DFT results

ordered Ge$_{0.25}$Si$_{0.75}$O$_{2}$ in P312
functional: DFT-r2SCAN
conventional cell volume: 385.7 Å³
number of atoms in the cell: 24
volume per atom: 16.07 Å³

Re$_{2}$Hf$_{3}$Mg in P4/mmm
functional: DFT-r2SCAN
cell volume V (Z = 1): 114.7 Å³

TiKS$_{2}$ in R$\bar{3}$m
functional: SevenNet-l3i5 (machine-learned potential)
volume of the unit cell (hexagonal axes, 12 atoms): 254.2 Å³

BaSrGe in F-43m
functional: DFT-r2SCAN
unit-cell volume: 486.0 Å³
number of atoms in the cell: 12

anti-ThCr2Si2-type Ce2BiO2
functional: MACE-MPA-0 (machine-learned potential)
cell volume V (Z = 2): 212.3 Å³

Ga$_{2}$Ni$_{3}$Ba in P6/mmm
functional: MACE-MPA-0 (machine-learned potential)
unit cell volume (6 atoms): 102.7 Å³
volume per atom: 17.11 Å³

CdZn$_{3}$Te$_{4}$ in Pm$\bar{3}$m
functional: DFT-r2SCAN
cell volume: 198.5 Å³
number of formula units Z: 1

NiTaTiSi$_{5}$ in P4/mmm
functional: DFT-HSE06
unit cell volume: 108.4 Å³
number of formula units Z: 1
volume per atom: 13.55 Å³

Mg$_{2}$Sr$_{2}$NaO$_{2}$F$_{5}$ in I4/mmm
functional: r2SCAN+rVV10
unit cell volume: 304.3 Å³
number of formula units Z: 2
volume per atom: 12.68 Å³

SnNb in P2$_{1}$3
functional: DFT-r2SCAN
cell volume (Z = 4): 161.5 Å³
volume per atom: 20.19 Å³

BiZnK$_{4}$Sb in R3m
functional: DFT-PBEsol
unit cell volume (hexagonal axes): 894.6 Å³
number of atoms in the cell: 21

Ge$_{3}$SiO$_{8}$ in Cmmm
functional: DFT-r2SCAN
volume of the conventional unit cell: 213.8 Å³
number of formula units Z: 2

InGaAl2N4 in I-4
functional: DFT-r2SCAN
unit cell volume: 188.7 Å³
number of formula units Z: 2

GaInTe$_{2}$ in I4/mcm
functional: PET-OMAD-S (machine-learned potential)
cell volume: 455.0 Å³
number of formula units Z: 4

SrPdGaSn in R3m
functional: DFT-r2SCAN
cell volume (hexagonal axes, 12 atoms): 298.1 Å³

wurtzite BP in P63mc
functional: DFT-PBEsol
unit cell volume (Z = 2): 46.17 Å³
volume per atom: 11.54 Å³

Pb$_{5}$MgLi$_{2}$ in C2/m
functional: DFT-r2SCAN
unit cell volume (16 atoms): 428.0 Å³
volume per atom: 26.75 Å³

WDyB$_{4}$ in Pbam
functional: DFT-r2SCAN
volume of the unit cell: 253.4 Å³
number of formula units Z: 4
volume per atom: 10.56 Å³

Ba2CdAs2 in Ibam
functional: r2SCAN+rVV10
unit cell volume (Z = 4): 646.0 Å³

Rb3SbTe4 in R3c
functional: r2SCAN+rVV10
unit-cell volume (hexagonal axes): 1995 Å³
number of formula units Z: 6

ZrRbSe$_{2}$ in R$\bar{3}$m
functional: r2SCAN+rVV10
unit cell volume (hexagonal axes): 316.8 Å³
number of atoms in the cell: 12

Ag2Ta2Se5S in Cm
functional: DFT-PBEsol
volume of the conventional unit cell: 403.3 Å³
number of formula units Z: 2

Ir5Ga3 in Cmmm
functional: DFT-r2SCAN
cell volume: 226.6 Å³
number of atoms in the cell: 16
volume per atom: 14.16 Å³

NiCoSi in Pnma
functional: DFT-r2SCAN
cell volume V (12 atoms): 127.7 Å³
volume per atom: 10.64 Å³

α-PbO2-type titanium dioxide
functional: MACE-MPA-0 (machine-learned potential)
unit-cell volume (12 atoms): 126.9 Å³
volume per atom: 10.57 Å³

Al$_{3}$PAs$_{2}$ in I$\bar{4}$m2
functional: DFT-PBE
conventional cell volume (Z = 2): 271.3 Å³
volume per atom: 22.61 Å³

A15 IrV$_{3}$
functional: PET-OMat (a learned potential that was trained on PBE), at its own relaxed structure and not DFT's
cell volume (Z = 2): 109.5 Å³

KCr2O4 in P21/m
functional: DFT-PBE
volume of the unit cell (Z = 2): 190.1 Å³

Hg5S2SeTe2 in R3m
functional: DFT-r2SCAN
volume of the unit cell (hexagonal axes): 911.6 Å³
number of formula units Z: 3
volume per atom: 30.39 Å³

SnAu$_{2}$ in I4/mmm
functional: DFT-PBEsol
conventional cell volume (Z = 2): 116.3 Å³

ordered Mg$_{0.6}$Zn$_{0.2}$Cd$_{0.2}$ in Imm2
functional: HSEsol
cell volume (10 atoms): 207.1 Å³

cesium hexafluoroplatinate(IV) in Fm$\bar{3}$m
functional: DFT-r2SCAN
unit cell volume (36 atoms): 731.5 Å³
volume per atom: 20.32 Å³